TlMg₁₅ScSi₇O₃₂ (Cm) / r²SCAN0 / total magnetic moment per formula unit 0.00 μB
Sr₂La₂NiW₂O₁₂ (R3̄m) / TASK (remark: another spin order may be lower) / magnetic moment per formula unit 2.00 μB
MoGeAs (C2/m) / r²SCAN+rVV10 / total spin moment per formula unit 0.00 μB
RbBS₈ (C2) / r²SCAN / total magnetic moment 0.00 μB per formula unit